Simulation summary

AlN glass (atomic ratio Al:N = 50:50), Na interstitial defect / HSE06 (remark: this method failed its lab check in oxides; a learned potential made the glass; the carrier often lies away from the defect) / standard deviation of the (+1/0) trap level above E_V among sites: 0.23 eV
amorphous HfSiO4, interstitial C / HSE06 (remark: this method failed its lab check; a learned potential made the glass) / standard deviation of the (+3/+2) trap level above E_V among sites: 0.48 eV / standard deviation of the (+2/+1) trap level above E_V among sites: 0.70 eV / standard deviation of the (+1/0) trap level above E_V among sites: 0.37 eV / standard deviation of the (0/-1) trap level above E_V among sites: 0.39 eV / standard deviation of the (-1/-2) trap level above E_V among sites: 0.32 eV / standard deviation of the (-2/-3) trap level above E_V among sites: 0.72 eV